First-principles data

Zn3Ge3P3SbAs2 in Cm
functional: SG4
cell volume V: 523.7 Å³
number of atoms in the cell: 24

RhNaF6 in R-3, No. 148
functional: DFT (PBEsol)
cell volume V (hexagonal axes, Z = 3): 368.1 Å³
volume per atom: 15.34 Å³

VCr2 in I4/mmm
functional: TM
cell volume V (Z = 2): 70.72 Å³

Sn2CuAg in P-3m1, No. 164
functional: DFT (PBE)
cell volume V: 86.35 Å³
number of atoms in the cell: 4

quartz (SiO2) in P3_221, No. 154
functional: MACE-MPA-0 (machine-learned potential)
cell volume V: 120.4 Å³
number of atoms in the cell: 9

InBP2 in R3m, No. 160
functional: DFT (PBE)
cell volume V (hexagonal axes, 12 atoms): 221.9 Å³
volume per atom: 18.49 Å³

α-cristobalite GeO2 in P41212
functional: hybrid DFT (HSE06)
cell volume V (Z = 4): 187.4 Å³
volume per atom: 15.62 Å³

TlKRb2I4 in P2/m, No. 10
functional: DFT (PBEsol)
cell volume V: 360.8 Å³
number of formula units Z: 1

Ag3K3As2 in R-3m, No. 166
functional: DFT (PBEsol)
cell volume V (hexagonal axes): 644.4 Å³
number of atoms in the cell: 24

Ba3K in P6_3/mmc, No. 194
functional: DFT (r2SCAN)
cell volume V (Z = 2): 554.6 Å³

Ta2HfSiC4 in P3m1, No. 156
functional: DFT (r2SCAN)
cell volume V (8 atoms): 108.1 Å³

Al2InTlPo4 in I422, No. 97
functional: PET-MAD-S 1.6 (machine-learned potential)
cell volume V (16 atoms): 552.4 Å³

Mg2Cu in Fddd
functional: RPBE
cell volume V: 907.2 Å³
number of atoms in the cell: 48

SiGe7 in Pmm2, No. 25
functional: DFT (LDA)
cell volume V: 354.8 Å³
number of atoms in the cell: 16
volume per atom: 22.17 Å³

AuRb2F5 in P4/mmm, No. 123
functional: hybrid DFT (HSE06)
cell volume V: 172.8 Å³
number of formula units Z: 1

ZrN in P-62m, No. 189
functional: MACE-MPA-0 (machine-learned potential)
cell volume V (6 atoms): 79.64 Å³